Formula & Space group & Functional & Average nearest-neighbor distance at the 6-coordinate Se site [Å] \\
\hline
MgZnPbSnSe4 & P2/m & r2SCAN meta-GGA & 2.890 \\